First-principles data

C7H5P in Pc | rVV10 | unit-cell volume (Z = 2) 306.9 Å³
Co4PtNi8 in C2/m | DFT (PBEsol) | volume of the unit cell (Z = 2) 281.0 Å³